Calculated properties

orthorhombic Ta₂W₆NbCo in Amm2, #38 / r2SCAN / net moment 0.20 μB/atom
diamond-cubic Ge, S–vacancy pair / HSE06 (remark: another spin is within 0.1 eV) / net spin moment (charge 0) 0 μB
triclinic C₁₁H₁₁CaNO₇ in P1̄, #2 / r2SCAN+rVV10 / energy above hull 165 meV/atom / cohesive energy 5.13 eV/atom / density 1.71 g/cm³
orthorhombic Y₃Zn₂Al₃ in Cmcm, #63, neutral vacant Y site (next to 5 Al, 6 Y and 4 Zn), 48-atom cell / HSE12 / density of states within about 0.4 eV of the Fermi level 0.410 states/eV per atom
HfIr2 in Cmmm, (511) surface / r2SCAN / work function 4.46 eV
triclinic C₁₈H₃₀N₈NiO₁₀ in P1̄, #2 / HSE06 / computed band gap 3.61 eV
orthorhombic YRhAl₃ in Pnma, #62 / r2SCAN / resistivity times mean free path along worst axis 35.6 ×10⁻¹⁶ Ω m²
orthorhombic LaYAuSi₃ in Fmmm, #69 / r2SCAN / elastic constant (C11) 226 GPa / elastic constant (C12) 52.5 GPa / elastic constant (C13) 75.9 GPa / elastic constant (C22) 142 GPa / elastic constant (C23) 53.6 GPa / elastic constant (C33) 223 GPa
tetragonal YSc₂InN₄ in I4/mmm, #139, -1% uniaxial strain along [110] / PBEsol / computed smallest direct gap 0.570 eV
ZrTi2Ga4 in I4/mmm / r2SCAN / absorption of a small sphere in water (400 to 700 nm) 13 μm²/μm³ / absorption of a small sphere in water (700 to 1350 nm) 5.7 μm²/μm³
rhombohedral CuGaO₂(112̄0)/orthorhombic SiS₂(110) junction / r2SCAN+rVV10 with HSE06 band edges / valence offset (film less substrate) 2.04 eV / conduction offset (film less substrate) 0.602 eV
tetragonal LiIn₄F₅ in I4/m, #87 / PBEsol / energy of formation -1.87 eV/atom
Cd4HgS4Se in Imm2 / r2SCAN / computed smallest direct gap 0.882 eV
B6PBi3Sb2 in P3m1, +0.8% uniaxial strain along [1-100] / vdW-DF2 / volume 20.0 Å³/atom
tetragonal Zr₂Ta₂Ru in I4/mmm, #139 / r2SCAN / reflectance (450 nm) 52 % / reflectance (550 nm) 57 % / reflectance (633 nm) 56 % / reflectance (650 nm) 57 %
cubic FeH₃ in Pm3̄m, #221 / r2SCAN / net moment 0.00 μB/atom